{"formula": "CsTl₃Sn₄S₆", "sg": "P1̄, no. 2", "xc": "r2SCAN+rVV10", "highest principal lattice thermal conductivity (LTC) at room temperature from an r2SCAN phonon BTE calculation [W/m-K]": 0.64}
{"formula": "CuAlGe2P4", "sg": "I-4", "case": "temperature: 300", "xc": "r2SCAN+rVV10", "highest principal lattice thermal conductivity (LTC) at room temperature from an r2SCAN phonon BTE calculation [W/m-K]": 40.85, "isotopically pure average lattice thermal conductivity at room temperature (r2SCAN, BTE) [W/m-K]": 42.04, "four-phonon scattering rate of heat-carrying phonons normalized to their total rate at room temperature (Boltzmann equation, r2SCAN functional) [%]": 7.0, "Λ at κ_cum/κL = 0.5 (r2SCAN phonon BTE, 300 K) [nm]": 495.8, "lattice contribution to the thermal conductivity along a at room temperature (Boltzmann transport, r2SCAN functional) [W/m-K]": 40.85, "lattice contribution to the thermal conductivity along b at room temperature (Boltzmann transport, r2SCAN meta-GGA) [W/m-K]": 40.85}
{"formula": "Cs₅GeAs₃", "sg": "Pnma, no. 62", "case": "temperature: 300", "xc": "DFT (r2SCAN)", "highest principal lattice thermal conductivity (LTC) at room temperature from an r2SCAN phonon BTE calculation [W/m-K]": 0.28, "isotopically pure average lattice thermal conductivity at room temperature (r2SCAN, BTE) [W/m-K]": 0.24, "four-phonon scattering rate of heat-carrying phonons normalized to their total rate at room temperature (Boltzmann equation, r2SCAN functional) [%]": 16.9, "Λ at κ_cum/κL = 0.5 (r2SCAN phonon BTE, 300 K) [nm]": 5.0, "lattice contribution to the thermal conductivity along a at room temperature (Boltzmann transport, r2SCAN functional) [W/m-K]": 0.22, "lattice contribution to the thermal conductivity along b at room temperature (Boltzmann transport, r2SCAN meta-GGA) [W/m-K]": 0.28}
{"formula": "InAs", "sg": "Pbam, no. 55", "case": "temperature: 300, grain: 50", "xc": "r2SCAN+rVV10", "highest principal lattice thermal conductivity (LTC) at room temperature from an r2SCAN phonon BTE calculation [W/m-K]": 12.33, "isotopically pure average lattice thermal conductivity at room temperature (r2SCAN, BTE) [W/m-K]": 9.62, "four-phonon scattering rate of heat-carrying phonons normalized to their total rate at room temperature (Boltzmann equation, r2SCAN functional) [%]": 18.7, "Λ at κ_cum/κL = 0.5 (r2SCAN phonon BTE, 300 K) [nm]": 148.1, "lattice contribution to the thermal conductivity along a at room temperature (Boltzmann transport, r2SCAN functional) [W/m-K]": 7.26, "lattice contribution to the thermal conductivity along b at room temperature (Boltzmann transport, r2SCAN meta-GGA) [W/m-K]": 9.25, "measured": "InAs (zincblende, F-43m): thermal conductivity 0.26 W/(cm K)"}
{"formula": "MgZnS2", "sg": "Pna21", "case": "temperature: 300", "xc": "DFT (r2SCAN)", "highest principal lattice thermal conductivity (LTC) at room temperature from an r2SCAN phonon BTE calculation [W/m-K]": 13.69, "isotopically pure average lattice thermal conductivity at room temperature (r2SCAN, BTE) [W/m-K]": 13.00, "four-phonon scattering rate of heat-carrying phonons normalized to their total rate at room temperature (Boltzmann equation, r2SCAN functional) [%]": 8.5, "Λ at κ_cum/κL = 0.5 (r2SCAN phonon BTE, 300 K) [nm]": 178.8, "lattice contribution to the thermal conductivity along a at room temperature (Boltzmann transport, r2SCAN functional) [W/m-K]": 11.73, "lattice contribution to the thermal conductivity along b at room temperature (Boltzmann transport, r2SCAN meta-GGA) [W/m-K]": 12.34}